First-principles data

| Crystal | Symmetry | System | Method | Result | expt. |
|---|---|---|---|---|---|
| Ca2V3O8 | C2/m | - | r²SCAN+U | Cv(50 K) 25 J/(mol K); Cv(100 K) 86 J/(mol K); Cv(200 K) 188 J/(mol K); Cv(298 K) 243 J/(mol K); Cv(600 K) 299 J/(mol K); Cv(1000 K) 315 J/(mol K) | - |
| CoSiF6 | R-3 | - | r²SCAN+U | Cv(50 K) 21.6 J/(mol K); Cv(100 K) 60.0 J/(mol K); Cv(200 K) 117.6 J/(mol K); Cv(298 K) 149.6 J/(mol K); Cv(600 K) 184.0 J/(mol K); Cv(1000 K) 193.6 J/(mol K) | - |
| ruthenium gallium germanide (Ru5GaGe4) | P4/mmm | - | DFT-r2SCAN | energy above the convex hull 22 meV/atom; E_coh per atom 5.25 eV/atom; density of states at the Fermi level 0.22 per eV per atom; Sommerfeld parameter γ from the bare DOS at EF 5.2 mJ/(mol K²); mass per unit volume 10.6 g/cm^3 | - |
| Hf3Cu2Au intermetallic | P4mm | - | DFT-r2SCAN | energy above the convex hull 72 meV/atom; E_coh per atom 5.30 eV/atom; density of states at the Fermi level 0.66 per eV per atom; Sommerfeld parameter γ from the bare DOS at EF 9.36 mJ/(mol K²); mass per unit volume 13.46 g/cm^3; DFT+SOC formation energy -0.265 eV/atom | - |
| niobium chromium gallium carbide (NbCr3Ga2C2) | P3m1 | - | DFT-r2SCAN | energy above the convex hull 37 meV/atom; E_coh per atom 4.93 eV/atom; density of states at the Fermi level 0.26 per eV per atom; Sommerfeld parameter γ from the bare DOS at EF 4.96 mJ/(mol K²); mass per unit volume 6.79 g/cm^3 | - |
| K2FeC4O4 | Fddd | - | DFT-r2SCAN | phonon entropy at 50 K 45 J/(mol K); phonon entropy at 100 K 112 J/(mol K); phonon entropy at 200 K 210 J/(mol K); phonon entropy at 298 K 283 J/(mol K); phonon entropy at 600 K 433 J/(mol K); phonon entropy at 1000 K 559 J/(mol K) | - |
| lithium palladium fluoride (LiPdF6) | R-3 | - | DFT-r2SCAN | energy above the convex hull 0.0 meV/atom; E_coh per atom 3.10 eV/atom; density of states at the Fermi level 0.63 per eV per atom; Sommerfeld parameter γ from the bare DOS at EF 11.84 mJ/(mol K²); mass per unit volume 4.07 g/cm^3 | - |
| lithium cerium germanide (Li4Ce3Ge4) | Immm | - | DFT-r2SCAN | energy above the convex hull 0.0 meV/atom; E_coh per atom 3.78 eV/atom; density of states at the Fermi level 0.56 per eV per atom; Sommerfeld parameter γ from the bare DOS at EF 14.5 mJ/(mol K²); mass per unit volume 5.44 g/cm^3 | - |
| cubic VC | - | spin-orbit: if heavy | r²SCAN with the coupling to phonons | r2SCAN electronic specific heat coefficient γ, including any spin-orbit correction 5.02 mJ/(mol K²) | Sommerfeld coefficient = 3.14 mJ/(mol K²) (nearly stoichiometric, composition closest to 1:1) |
| CSi7 | Amm2 | - | DFT-PBEsol | lowest optical-branch frequency at the BZ center (negative for an imaginary mode) 83.64 1/cm; average linear thermal expansion coefficient at 300 K 1.535 ×10⁻⁶ K⁻¹; Grüneisen parameter at 300 K 0.252; heat capacity at constant pressure (300 K) 154.96 J/(mol K); S(298.15 K) 148.64 J/(mol K) | - |
| lanthanum aluminum chromium selenide (La3AlCrSe7) | P1 | - | r²SCAN+rVV10 | phonon entropy at 50 K 62 J/(mol K); phonon entropy at 100 K 178 J/(mol K); phonon entropy at 200 K 347 J/(mol K); phonon entropy at 298 K 457 J/(mol K); phonon entropy at 600 K 661 J/(mol K); phonon entropy at 1000 K 812 J/(mol K) | - |
| calcium magnesium nickel arsenide (Ca3Mg2Ni2As4) | P-3m1 | - | DFT-r2SCAN | energy above the convex hull 45 meV/atom; E_coh per atom 3.74 eV/atom; density of states at the Fermi level 0.37 per eV per atom; Sommerfeld parameter γ from the bare DOS at EF 9.7 mJ/(mol K²); mass per unit volume 4.24 g/cm^3 | - |
| Ta3Pd intermetallic | Cmmm | - | PET-OMAD-S (machine-learned potential) | lowest optical-branch frequency at the BZ center (negative for an imaginary mode) 54.84 1/cm; average linear thermal expansion coefficient at 300 K 7.913 ×10⁻⁶ K⁻¹; Grüneisen parameter at 300 K 1.947; heat capacity at constant pressure (300 K) 97.80 J/(mol K); S(298.15 K) 156.96 J/(mol K) | - |
| titanium carbide (Ti2C) | Pbcn | - | DFT-r2SCAN | energy above the convex hull 67 meV/atom; E_coh per atom 6.35 eV/atom; density of states at the Fermi level 0.64 per eV per atom; Sommerfeld parameter γ from the bare DOS at EF 4.50 mJ/(mol K²); mass per unit volume 4.58 g/cm^3 | - |
| cadmium platinum rhodium oxide (CdPtRh2O6) | Cmmm | - | DFT-r2SCAN | energy above the convex hull 0.0 meV/atom; E_coh per atom 4.43 eV/atom; density of states at the Fermi level 0.39 per eV per atom; Sommerfeld parameter γ from the bare DOS at EF 9.1 mJ/(mol K²); mass per unit volume 8.84 g/cm^3; DFT+SOC formation energy -0.968 eV/atom | - |
| Ba2Bi3 intermetallic | Immm | - | r²SCAN+rVV10 | energy above the convex hull 0.0 meV/atom; E_coh per atom 3.37 eV/atom; density of states at the Fermi level 0.45 per eV per atom; Sommerfeld parameter γ from the bare DOS at EF 5.25 mJ/(mol K²); mass per unit volume 7.78 g/cm^3; DFT+SOC formation energy -0.950 eV/atom | - |